Simulation summary

Calculations on MgYPt2Si2 (P-3m1) with DFT (r2SCAN) yield a formation energy of -1.0 eV per atom.
With RPA@r2SCAN, we obtain for O2 S1 (P4₂/mnm, #136) a formation energy of 0.2 eV per atom.
Calculations on BaCd₂ intermetallic (P6/mmm, #191) with PET-OMat-S (machine-learned potential) (remark: doubtful: it relaxed to a cell whose proportions differ from the given one's by over 8%) yield a formation energy of -0.3 eV per atom.
Calculations on Br4 F2 Hf1 Rb2 (C2/m, #12) with r2SCAN+rVV10 yield a formation energy of -2.5 eV per atom.
With hybrid DFT (HSE06), we obtain for Pt₅Zn₃ intermetallic (Cmmm, #65) (remark: doubtful: it includes the strain energy of another functional's geometry) a formation energy of -0.6 eV per atom.
Calculations on CoNi₂Al₄ intermetallic (R3̄m, #166) with r2SCAN+rVV10 yield a formation energy of -0.6 eV per atom.
With MACE-MPA-0 (machine-learned potential), we obtain for the tantalum nickel iridium phosphide Ta₂NiIrP₂ (Pmn2₁, #31) (superlattice with 2/2 periodicity) a formation energy of -0.7 eV per atom.
With SCAN, we obtain for Mg₃Zr₄Al intermetallic (P4/mmm, #123) (remark: doubtful: it includes the strain energy of another functional's geometry) a formation energy of 0.0 eV per atom.
With DFT (r2SCAN), we obtain for the iridium zinc boride Ir₂ZnB₂ (I4/mmm, #139) a formation energy of -0.4 eV per atom.
With r2SCAN+rVV10, we obtain for Ti₃In intermetallic (Pm3̄m, #221) (remark: doubtful: it includes the strain energy of another functional's geometry) a formation energy of -0.2 eV per atom.
Calculations on B2S3 (P21/c) with r2SCAN+rVV10 yield a formation energy of -0.5 eV per atom. In experiments on it, the formation enthalpy is -60.4 kcal/mol (298.15 K, crystalline).
Calculations on the tantalum palladium telluride Ta₄Pd₃Te₁₆ (C2/m, #12) with r2SCAN+rVV10 yield a formation energy of -0.4 eV per atom.